Simulation summary

Compound & Space group & Case & Method & Remark & Result \\
\hline
B7N5P2 & R3m & -1.5% biaxial strain in the (11-20) plane & BEEF-vdW & - & density of states N(E) averaged over approximately E$_{F}$ ± 0.4 eV 0.047 states/eV per atom \\
LuNiSi$_{3}$ & Cmmm, No. 65 & - & r²SCAN & - & mean Lu Bader volume 13.9 Å^3; mean Ni Bader volume 14.7 Å^3; mean Si Bader volume 16.5 Å^3 \\
KVSe2O8 & C2/m & - & r²SCAN & - & maximum spin magnetic moment on a single atom 1.821 μB \\
BaGa$_{2}$B$_{2}$S$_{7}$ & R32, No. 155 & - & SCAN & - & calculated bandgap energy 2.13 eV \\
4H-SiC & - & nearest-neighbor S$_{C}$–N$_{i}$ pair & HSE & N_i can rearrange into a lower defect & association energy (S$_{C}^{••}$ + N$_{i}$′ → (S$_{C}$-N$_{i}$)$^{•}$, energy released on pairing) 1.16 eV; association energy (S$_{C}^{×}$ + N$_{i}$′ → (S$_{C}$-N$_{i}$)′, energy released on pairing) 0.80 eV \\
La8As3PTe4 & R-3m & - & r²SCAN+rVV10 & - & bare plasma frequency ω$_{pl}$ 3.33 eV; rms band velocity at the Fermi level 5.45 ×10⁵ m/s; ρ·λ 25.3 ×10⁻¹⁶ Ω m²; minimum plasma energy ħω_p 2.82 eV; largest principal plasma frequency 3.56 eV; ρλ product along the best axis 22.3 ×10⁻¹⁶ Ω m² \\
C$_{4}$H$_{10}$N$_{2}$S & P2$_{1}$/c, No. 14 & - & r²SCAN+rVV10 & - & calculated bandgap energy 4.14 eV \\
C$_{12}$H$_{30}$Cl$_{3}$CoN$_{6}$ & R$\bar{3}$, No. 148 & - & HSE & - & calculated minimum vertical gap between the valence and conduction bands 3.83 eV; calculated E$_{g}$^SOC 3.80 eV \\
cubic CeO$_{2}$ & - & (111)-plane biaxial strain: +1% & optPBE-vdW & - & min. optical phonon freq. at Γ (imag. as negative) 251.0 cm^-1 \\
Na2Mg(CO3)2 & R-3 & - & r²SCAN & - & electron Fröhlich coupling constant 4.87; polaron binding energy E$_{pol}$ (electron) 304 meV; conduction-band polaron mass 4.4 mₑ; Fröhlich polaron coupling constant for holes 14.9; effective LO phonon energy ħω_LO 59 meV \\
BaBi2Sb & P4/mmm & - & r²SCAN+rVV10 & - & (ρλ)_max (worst transport axis) 13.8 ×10⁻¹⁶ Ω m² \\
zincblende BN & - & nearest-neighbor Si$_{B}$–V$_{B}$ pair & HSE & - & total magnetization for charge state q = 0 2 μB; total magnetization for charge state q = -1 1 μB; total magnetization for charge state q = -2 0 μB \\
Li$_{4}$ZrGa$_{6}$Al$_{9}$ & R$\bar{3}$m, No. 166 & - & r²SCAN & - & magnetic moment per atom 0.00 μB per atom \\
orthorhombic perovskite LaTmO$_{3}$ & - & Zr$_{La}$ center & r²SCAN with HSE06 band edges & - & no. of unpaired electrons for defect charge +1 0.00; no. of unpaired electrons for defect charge 0 1; no. of unpaired electrons for defect charge -2 1; no. of unpaired electrons for defect charge -3 0.00 \\
Ru6ZnSi & P4/mmm & - & PET-OMat-S (machine-learned potential) & - & min. optical phonon freq. at Γ (imag. as negative) 91.44 cm^-1 \\
face-centered cubic Ir & - & - & revPBE+D3 & - & magnetic moment per atom 0.00 μB per atom \\